LDA run on Fr3KBr4 (Cmmm) (remark: doubtful) finished: hole mass (harmonic mean over directions) = 1.364 m_e
r2SCAN+rVV10 run on UOSeBr (R3m) finished: energy above hull = 100 meV/atom, cohesive energy = 5.37 eV/atom, density = 7.70 g/cm³, formation energy with spin-orbit coupling = -2.143 eV/atom
r²SCAN run on YFeGe2 (P21/m) finished: theoretical band gap = 0.00 eV
r²SCAN run on Y2OS (P4/nmm) finished: plasmonic quality −ε1/ε2 at 633 nm = 0.42, sunlight absorbed by an opaque piece = 51 %, daylight through a 10 nm film = 55 %, width of hyperbolic range = 0.00 eV, mean interband ε2 from 800 to 2500 nm = 28
r2SCAN+rVV10 run on C6H12N2S2 (P21/c) finished: mean Bader charge (C) = 0.19 e, mean Bader charge (H) = 0.11 e, mean Bader charge (N) = -1.12 e, mean Bader charge (S) = -0.12 e
r²SCAN run on Y3Ge6N11 (P4bm) finished: energy above hull = 34 meV/atom, cohesive energy = 5.08 eV/atom, density = 5.29 g/cm³
HSE06 run on FrSnBr3 (Pm-3m), neutral Fr interstitial, 35-atom cell finished: theoretical widest gap near the Fermi level = 1.378 eV, theoretical gap between filled and empty levels = 0.000 eV
r²SCAN run on Y2PdAu3 (Pmm2) finished: unscreened plasma energy of free electrons = 5.02 eV, least unscreened plasma energy over polarisations = 4.57 eV, lowest plasmon = 10.48 eV, plasmonic quality −ε1/ε2 at 633 nm = 0.29, sunlight absorbed by an opaque piece = 42 %, daylight through a 10 nm film = 41 %
HSE06 run on Cu2MgV2O8 (C2/m) finished: theoretical least direct gap = 3.77 eV
r2SCAN+U run on SrCa7Mn7CrO21 (P1) finished: magnetisation = 0.55 T, spin polarisation at Fermi level = 100 %
r²SCAN run on Y4ScRu5 (P4/mmm) finished: states at the Fermi level = 0.69 per eV per atom
HSE06 + SOC run on BiAl2S4 (P4/nnc), electron carriers finished: highest power factor over relaxation time (300 K) = 5.9 ×10¹⁰ W/(m K² s), highest power factor over relaxation time (600 K) = 7.2 ×10¹⁰ W/(m K² s), highest power factor over relaxation time (900 K) = 6.2 ×10¹⁰ W/(m K² s)
r2SCAN+U run on NpTi2O6 (C2/m) finished: largest atomic moment = 2.60 μB
HSE06 run on M-fergusonite PrNbO4 finished: formation energy = -3.22 eV/atom
r2SCAN+D3(BJ)-ATM run on CsAlBiH (P3m1) (remark: without LO-TO splitting) finished: highest zone-center phonon = 1654 cm-1
r²SCAN run on KPbVO4 (Pnma) finished: field gradient Vzz (K) = 0.46 ×10²¹ V/m², field gradient's asymmetry (K) = 0.12, quadrupole coupling size (K) = 0.669 MHz, highest NQR line (K) = 0.335 MHz, field gradient Vzz (Pb) = -19.4 ×10²¹ V/m², field gradient's asymmetry (Pb) = 0.49
MACE-MPA-0 (machine-learned potential) run on SbGaO3 (Cm) finished: lowest optical phonon at the zone centre (negative if imaginary) = 140.6 cm⁻¹
r2SCAN with HSE06 band edges run on orthorhombic Sr2Si, boron substitutional on silicon, defect formation energy minimized over growth conditions finished: formation energy with Fermi level in mid gap = 2.15 eV
r2SCAN+rVV10 run on Tl2BiCuCl6 (I4mm) finished: energy above hull = 54 meV/atom, cohesive energy = 3.02 eV/atom, density = 5.49 g/cm³, formation energy with spin-orbit coupling = -1.020 eV/atom
r2SCAN+rVV10 run on SnGeSe2 (Pmn21), 600 K finished: lattice thermal conductivity within one 100 nm grain (a) = 1.8 W/(m K), lattice thermal conductivity within one 100 nm grain (b) = 0.34 W/(m K), lattice thermal conductivity within one 100 nm grain (c) = 0.79 W/(m K)
HSE06 run on rutile HfO2 (P42/mnm) finished: theoretical least direct gap = 5.63 eV [lab value: HfO2 (phase not stated): smallest direct gap = 5.9 eV]
r2SCAN+rVV10 with HSE06 band edges run on La2Pd2O5(110) (P42/m) on top of LaRhO3(110) (Pnma) finished: valence offset (film less substrate) = -0.76 eV, conduction offset (film less substrate) = -0.05 eV
r2SCAN with HSE06 band edges run on TlAlSiO4 (Pnma), phosphorus substitutional on silicon, defect formation energy minimized over growth conditions finished: formation energy with Fermi level at valence band top (charge +1) = -3.40 eV, formation energy with Fermi level at valence band top (charge 0) = 1.38 eV, formation energy with Fermi level at valence band top (charge -1) = 6.45 eV
r2SCAN+D3 run on kotoite-type Ni3(BO3)2 (remark: D3 may have made this false) finished: spin moment of Ni = 1.66 μB
r2SCAN+rVV10 shifted to the HSE06 gap run on Rb2NbCl6 (Fm-3m) finished: direct absorption at 589 nm = 0.00 per μm, efficiency of an ideal solar cell 0.5 μm thick by direct absorption = 8.6 %
r2SCAN+U run on CaFeTi(PO4)3 (R3c) finished: electron density of states mass = 20 m_e, effective density of conduction states at 300 K = 2.2e+21 per cm³, distance to the next conduction band of its spin = 0.05 eV, hole mass = 2.2 m_e, hole density of states mass = 2.5 m_e, effective density of valence states at 300 K = 9.9e+19 per cm³
r2SCAN+U run on CrF2 (P21/c), 300 K finished: frequency below which heat is carried in 100 nm grains (50%) = 91 cm-1, frequency below which heat is carried in 100 nm grains (90%) = 344 cm-1
r2SCAN+rVV10 run on Hg2Ge2As3P (C2), 600 K (remark: metallic, and in good metals electrons carry most of the heat; the lattice part leaves out scattering by electrons, so may be too high) finished: lattice thermal conductivity (a) = 0.57 W/(m K), lattice thermal conductivity (b) = 0.53 W/(m K), lattice thermal conductivity (c) = 0.60 W/(m K)
r²SCAN run on Zr dopant on the interfacial Ti site of the TiSi(111)/Si(001) contact, 2D concentration of 0.56×10¹⁴ atoms per cm² (remark: an idealized interface; this method failed its lab check) finished: segregation energy (from the interior of TiSi) = -0.42 eV, shift of the electron barrier (doped less clean) = 0.00 eV
PBEsol run on Ti2V2W3 (R-3m), (10-11) face, 11.2-Å-thick slab finished: work function = 3.66 eV
r²SCAN run on K2Zn3S4 (Ibam) finished: mean Bader basin volume (K) = 21.5 Å³, mean Bader basin volume (Zn) = 13.1 Å³, mean Bader basin volume (S) = 30.7 Å³
r²SCAN run on Lu2FeGa8 (P4/mmm) finished: magnetic moment = 0.00 μB/atom